DFT results

MgZnLa2Al2 (Immm) / SOGGA / unit-cell volume (12 atoms) 286.0 Å³ / volume per atom 23.83 Å³
ScHf2B6 (P6/mmm) / PBEsol / unit cell volume (Z = 1) 87.63 Å³
BaGeP2 (I-42d) / LDA / unit cell volume 396.8 Å³ / number of atoms in the cell 16
In2S5 (C2/m) / HSE06+D3 / volume of the conventional unit cell (Z = 2) 348.2 Å³ / volume per atom 24.87 Å³
ScB2N3 (Cm) / PBE / unit cell volume (24 atoms) 251.1 Å³
TiMoSi4 (F222) / PBEsol / unit-cell volume (Z = 4) 325.3 Å³
La2In (P63/mmc) / PBEsol / cell volume 185.7 Å³ / number of formula units Z 2
MgNiIr (Imma) / r²SCAN / unit cell volume 173.4 Å³ / number of atoms in the cell 12
Ti3Rh6FeCo2 (C2/m) / r²SCAN (remark: not the ground state; doubtful: it relaxed to a cell whose proportions differ from the given one's by over 8%) / conventional cell volume (24 atoms) 328.2 Å³
bcc tungsten / r²SCAN / unit cell volume (2 atoms) 31.45 Å³
Ir4ZnB3 (Pmmm) / PBEsol / unit-cell volume (8 atoms) 93.92 Å³ / volume per atom 11.74 Å³
NaAgCdF4 (Imma) / r²SCAN / cell volume V 440.2 Å³ / number of atoms in the cell 28 / volume per atom 15.72 Å³
Pd3Al (Pm-3m) / WC / volume of the unit cell (Z = 1) 57.54 Å³ / volume per atom 14.39 Å³
BaSbP2 (C2/m) / vdW-DF3-opt2 / cell volume 436.6 Å³ / number of atoms in the cell 16 / volume per atom 27.29 Å³
Cd3Al2O6 (R3m) / SevenNet-0 (machine-learned potential) / cell volume (hexagonal axes) 427.9 Å³ / number of atoms in the cell 33 / volume per atom 12.97 Å³
BiTa63N64 (Fm-3m) / r²SCAN / unit cell volume 5530 Å³ / number of formula units Z 4
Ni6BSi2 (P-62m) / MACE-MPA-0 (machine-learned potential) / unit cell volume (9 atoms) 92.50 Å³
Tl3Cu2F7 (I4/mmm) / r²SCAN / cell volume V 374.4 Å³ / number of atoms in the cell 24 / volume per atom 15.60 Å³
Zr12AlSi5C6 (P-62m) / r²SCAN / unit-cell volume 393.1 Å³ / number of atoms in the cell 24 / volume per atom 16.38 Å³
Ti3B2O (C2/c) / r²SCAN / conventional cell volume (24 atoms) 258.0 Å³ / volume per atom 10.75 Å³
BiVO5 (C2/c) / r²SCAN / unit cell volume (28 atoms) 439.6 Å³
V2InN (R-3m) / PBEsol / unit-cell volume (hexagonal axes, Z = 3) 154.4 Å³
cadmium metagermanate (CdGeO3) (R-3c) / r²SCAN / conventional cell volume (hexagonal axes, 30 atoms) 309.0 Å³
Hf2WMoN4 (C2/m) / PET-OMAD-S (machine-learned potential) / unit cell volume 171.6 Å³ / number of formula units Z 2